When CuCo₂C₃N₃ (space group Cmc2₁) is calculated with r2SCAN, the conventional cell volume is 410.0 Å³ and the number of atoms in the cell is 36. When Co₂ZrBSi (space group I4mm) is calculated with TM, the conventional cell volume is 115.9 Å³ and the number of atoms in the cell is 10. We ran LDA on ZrNi2In (space group P63/mmc) and found that its conventional cell volume is 121.5 Å³ and its number of atoms in the cell is 8. When cinnabar-type HgSe is calculated with r2SCAN+rVV10, the conventional cell volume is 156.7 Å³ and the number of formula units Z is 3. We ran MACE-MPA-0 (machine-learned potential) on Rb2K2AgAuP2 (space group Pm) and found that its conventional cell volume is 482.2 Å³ and its number of formula units Z is 2. When Pb₄Ge₃Sn (space group P3m1) is calculated with MACE-MPA-0 (machine-learned potential), the conventional cell volume is 269.8 Å³, the number of atoms in the cell is 8 and the volume per atom is 33.73 Å³. When Sc12Cu5In (space group Immm) is calculated with r2SCAN, the conventional cell volume (Z = 2) is 740.5 Å³. We ran PET-OMat-S (machine-learned potential) on Mo₂WN₃ (space group P3̄m1) and found that its conventional cell volume (Z = 2) is 121.2 Å³ and its volume per atom is 10.10 Å³. We ran HSE06 on ZrMgF₆ (space group Fm3̄m) and found that its conventional cell volume is 510.2 Å³ and its number of atoms in the cell is 32. When AlCr₃C₂ (space group P6₃/mmc) is calculated with r2SCAN, the conventional cell volume is 130.6 Å³ and the number of atoms in the cell is 12. When GaAlCu₂O₄ (space group P3̄m1) is calculated with SevenNet-l3i5 (machine-learned potential), the conventional cell volume (8 atoms) is 86.17 Å³ and the volume per atom is 10.77 Å³. When Re₃B (space group C2/m) is calculated with PBEsol, the conventional cell volume (16 atoms) is 195.8 Å³. We ran PBEsol on Ti5WCu2 (space group I4/mmm) and found that its conventional cell volume (Z = 2) is 239.2 Å³. When GaInPAs (space group P3m1) is calculated with PBE, the conventional cell volume is 100.5 Å³, the number of atoms in the cell is 4 and the volume per atom is 25.12 Å³. We ran r2SCAN+D3(BJ) on trigonal SbI₃ and found that its conventional cell volume (hexagonal axes) is 999.5 Å³, its number of atoms in the cell is 24 and its volume per atom is 41.65 Å³. We ran r2SCAN+SOC on Ti3Rh3Pt3CuPd2 (space group P-1) and found that its conventional cell volume is 171.6 Å³ and its number of atoms in the cell is 12.